Computed values

BiTh2N2 (I4/mmm) by PBE => net magnetic moment μ 0.00 μ_B/atom
LuScS2 (R-3m) by r²SCAN => net magnetic moment μ 0.00 μ_B/atom
CsRbPdC2 (P3m1) by r2SCAN+rVV10 => net magnetic moment μ 0.00 μ_B/atom
strontium hydride bromide (P4/nmm) by PBE => net magnetic moment μ 0.00 μ_B/atom
NaCa2Cu3Sb3 (P-6m2) by r²SCAN => net magnetic moment μ 0.00 μ_B/atom
NiBi2 (Pbcm) by PBEsol => net magnetic moment μ 0.00 μ_B/atom
HfTeS (P3m1) by r2SCAN+rVV10 => net magnetic moment μ 0.00 μ_B/atom
Mn2BiSb (P-3m1) by r2SCAN+rVV10 => net magnetic moment μ 1.89 μ_B/atom